Simulation summary

* Ba₈AgIn₂ (space group C2/m): r2SCAN largest spin moment within a sphere 0.06 μB